Calculations on orthorhombic MgLa2O4 (space group Pbcm) with r2SCAN yield a bulk modulus of 117 GPa. With r2SCAN, we obtain for ScPdAg (space group Cmcm) a bulk modulus of 112 GPa. With SevenNet-0 (machine-learned potential), we obtain for YScCO (space group R-3m) a bulk modulus of 138 GPa. Calculations on triclinic C28H22N2Nd2O18 (space group P-1) with r2SCAN+rVV10 yield a bulk modulus of 30 GPa. Calculations on hexagonal NbSe2 (space group P6_3/mmc) with PBEsol yield a bulk modulus of 44 GPa. In experiments on it, the bulk modulus is 41 GPa. Calculations on orthorhombic Pt2B (space group Pnnm) with PET-OMat-S (machine-learned potential) yield a bulk modulus of 226 GPa. Calculations on hexagonal InTi4MgN2 (space group P-6m2) with r2SCAN yield a bulk modulus of 125 GPa. With r2SCAN+U, we obtain for CaTiF5 (space group C2/c) a bulk modulus of 78 GPa.